With PBEsol, we obtain for orthorhombic BC2N (space group P222_1) a conventional cell volume (8 atoms) of 46.71 Å³.

With PET-OMat-S (machine-learned potential), we obtain for hexagonal AgCuSr (space group P-6m2) a conventional cell volume (3 atoms) of 74.25 Å³.

With PBE, we obtain for hexagonal CrZrN2 (space group P-6m2) a conventional cell volume of 41.07 Å³ and a number of atoms in the cell of 4.

With PBEsol, we obtain for ScAgCuIn (space group F-43m) a conventional cell volume (16 atoms) of 276.3 Å³.

Calculations on monoclinic Al8Mn3O18 (space group P2/c) with r²SCAN+U yield a conventional cell volume of 509.2 Å³ and a number of formula units Z of 2.

With r2SCAN, we obtain for HfZr2Ti (space group I-4m2) a conventional cell volume (8 atoms) of 173.1 Å³.

With r2SCAN, we obtain for LiCuO (space group I4/mmm) a conventional cell volume of 269.3 Å³, a number of atoms in the cell of 24 and a volume per atom of 11.22 Å³.

With r2SCAN, we obtain for orthorhombic NiLa (space group Cmcm) a conventional cell volume of 182.2 Å³ and a number of formula units Z of 4.

With r2SCAN, we obtain for monoclinic Rb3H3P2O8 (space group C2/m) a conventional cell volume (32 atoms) of 456.0 Å³.

With r2SCAN, we obtain for ScCo2P2 (space group P4/nmm) a conventional cell volume of 127.6 Å³ and a number of formula units Z of 2.

Calculations on orthorhombic MoNbV2O8 (space group Cmmm) with SevenNet-0 (machine-learned potential) yield a conventional cell volume of 273.0 Å³, a number of formula units Z of 2 and a volume per atom of 11.38 Å³.

Calculations on hexagonal SiGe (space group P-6m2) with LDA yield a conventional cell volume of 82.33 Å³ and a number of atoms in the cell of 4.

With r²SCAN+rVV10, we obtain for monoclinic DyLa2Tl3Te6 (space group C2/m) a conventional cell volume of 868.3 Å³ and a number of formula units Z of 2.

With HSE06, we obtain for tetragonal MnAcNdLaPO3Te (space group P4/nmm) a conventional cell volume of 377.1 Å³ and a number of atoms in the cell of 18.

Calculations on rhombohedral AlTa2C (space group R-3m) with LDA yield a conventional cell volume (hexagonal axes, 12 atoms) of 169.2 Å³ and a volume per atom of 14.10 Å³.

Calculations on monoclinic MoTaTi (space group Cm) with r2SCAN yield a conventional cell volume (Z = 4) of 200.6 Å³.

Calculations on CaEu(OH)2Br2 (space group P3m1) with r2SCAN yield a conventional cell volume (Z = 1) of 147.4 Å³ and a volume per atom of 18.42 Å³.

With PBEsol, we obtain for La3Co2 (space group R-3) a conventional cell volume (hexagonal axes, 45 atoms) of 1043 Å³ and a volume per atom of 23.17 Å³.

Calculations on rhombohedral InNaO2 (space group R-3m) with r2SCAN yield a conventional cell volume (hexagonal axes) of 148.3 Å³ and a number of formula units Z of 3.

Calculations on cubic Ta2LiKO6 (space group Fm-3m) with SevenNet-l3i5 (machine-learned potential) yield a conventional cell volume of 510.5 Å³ and a number of atoms in the cell of 40.

Calculations on monoclinic GaCuI2Br2 (space group C2) with r²SCAN+rVV10 yield a conventional cell volume of 384.8 Å³, a number of atoms in the cell of 12 and a volume per atom of 32.07 Å³.

Calculations on tetragonal MnZnMg14O16 (space group P4/mmm) with r²SCAN+U yield a conventional cell volume of 302.4 Å³, a number of atoms in the cell of 32 and a volume per atom of 9.450 Å³.

Calculations on trigonal Al2NbTi3C2 (space group P3m1) with PBE yield a conventional cell volume of 112.9 Å³, a number of formula units Z of 1 and a volume per atom of 14.12 Å³.

With PET-MAD-S 1.6 (machine-learned potential), we obtain for triclinic Zn4SiGe3N8 (space group P1) a conventional cell volume of 177.1 Å³ and a number of formula units Z of 1.

With LDA, we obtain for orthorhombic Ta3SbO10 (space group Pmm2) a conventional cell volume (14 atoms) of 188.6 Å³.

With CHGNet 0.3.0 (machine-learned potential), we obtain for β-Ga2O3 (space group C2/m) a conventional cell volume of 219.2 Å³, a number of atoms in the cell of 20 and a volume per atom of 10.96 Å³.

Calculations on hexagonal AgC12 (space group P6/mmm) with vdW-DF-cx (remark: doubtful: it relaxed to a cell whose proportions differ from the given one's by over 8%) yield a conventional cell volume (13 atoms) of 137.6 Å³ and a volume per atom of 10.58 Å³.

Calculations on tetragonal LuLaS2 (space group P4/mmm) with PBEsol yield a conventional cell volume of 87.30 Å³ and a number of atoms in the cell of 4.

Calculations on InGeSbTe4 (space group R3m) with rev-vdW-DF2 yield a conventional cell volume (hexagonal axes, Z = 3) of 630.0 Å³.

With PBEsol, we obtain for tetragonal Sc2PCl3 (space group P4/mmm) a conventional cell volume (6 atoms) of 131.2 Å³.

With r2SCAN, we obtain for tetragonal SnS2 (space group I-42d) a conventional cell volume of 345.5 Å³ and a number of atoms in the cell of 12.

Calculations on rhombohedral TiMnCl6 (space group R-3) with r2SCAN yield a conventional cell volume (hexagonal axes) of 543.2 Å³ and a number of atoms in the cell of 24.